DFT results

At the DFT (r2SCAN) level, orthorhombic SnInPd (Fmmm, orthorhombic) shows a unit-cell volume (24 atoms) of 493.4 Å³.
According to r²SCAN+D4, CdI2-type hafnium ditelluride has a unit cell volume (Z = 1) of 94.44 Å³.
According to DFT (r2SCAN), orthorhombic AgPdRa₂ (Amm2, orthorhombic) has a unit-cell volume (8 atoms) of 287.3 Å³.
At the hybrid DFT (HSE06) level, Ga2Al4O9 (P-3c1) shows a unit-cell volume (30 atoms) of 265.5 Å³.
At the DFT (r2SCAN) level, tetragonal Sn₇Ti₈CuF₄₈ (P4/mmm, tetragonal) shows a cell volume V of 2400 Å³ and a number of atoms in the cell of 128.
At the r²SCAN+rVV10 level, tetragonal NpRb₂Br₂Cl₄ (I4/mmm, tetragonal) shows a unit cell volume of 573.3 Å³ and a number of atoms in the cell of 18.
According to DFT (r2SCAN), rock-salt SnS (Fm-3m) has a unit-cell volume of 195.5 Å³ and a number of formula units Z of 4.
At the r²SCAN+rVV10 level, triclinic CuC₂N₂S₂ (P1̄, triclinic) shows a unit-cell volume of 116.9 Å³ and a number of formula units Z of 1.
According to WC, tetragonal ZrSrO₂Te (P4mm, tetragonal) has a cell volume of 104.7 Å³ and a number of atoms in the cell of 5.
According to DFT (r2SCAN), Pb2FeWO6 (Fm-3m) has a conventional cell volume (40 atoms) of 508.7 Å³.
According to DFT (PBE), Mo6C5 (C2/m) has a unit cell volume (22 atoms) of 250.1 Å³.
At the DFT (r2SCAN) level, orthorhombic GaSc₃N₄ (Fmmm, orthorhombic) shows a unit cell volume of 701.4 Å³, a number of formula units Z of 8 and a volume per atom of 10.96 Å³.
At the DFT-LDA level, hexagonal zinc selenide (P6₃/mmc, hexagonal) shows a conventional cell volume (Z = 2) of 73.74 Å³.
At the r²SCAN+rVV10 level, tetragonal Ir₂CsP₂ (I4/mmm, tetragonal) shows a volume of the conventional unit cell of 220.3 Å³, a number of formula units Z of 2 and a volume per atom of 22.03 Å³.
At the DFT (r2SCAN) level, TiTaSi (Fddd) shows a volume of the unit cell of 757.0 Å³, a number of atoms in the cell of 48 and a volume per atom of 15.77 Å³.
At the DFT (r2SCAN) level, MgTiN2 (Fd-3m) shows a unit cell volume (Z = 16) of 623.4 Å³.